Simulation summary

[PBEsol+DMFT] tetragonal Al3Mo2Cu (space group P4/mmm, tetragonal), under biaxial strain of +2% in the (001) plane: Sommerfeld coefficient γ = 9.654 mJ/(mol K²)